KBe2BO3F2 (space group R32), -2.25% isotropic strain within the (10-10) plane / r2SCAN / energy relative to the unstrained cell 5.174 meV/atom / mean in-plane stress, positive in tension -3.256 GPa
rutile HfO2, +2% isotropic strain within the (001) plane / PBEsol / lowest optical phonon at the zone centre (negative if imaginary) 97.25 cm⁻¹ / mean lattice thermal conductivity at 300 K 21.86 W/(m K) / lattice thermal conductivity across the c axis at 300 K 17.33 W/(m K) / lattice thermal conductivity along the c axis at 300 K 30.91 W/(m K) / mean lattice thermal conductivity at 300 K with a single isotope of each element 21.98 W/(m K) [measured: unstrained HfO2 (phase not stated): thermal conductivity = 1.14 W/(m K) (298 to 698 K), thermal conductivity = 1.73 W/(m K) (ceramic, density 9.0 g/cm3)]